{"formula": "SrThBr6", "sg": "No. 51", "case": "bromine vacancy (VBr), 2f site at (0.25, 0.5, 0.05), at the chemical potential limit giving the lowest defect formation energy", "xc": "r²SCAN+rVV10 with HSE06 band edges", "remark": "further charges may be stable", "ΔH_f (E_F = E_VBM + E_g/2) [eV]": -0.76}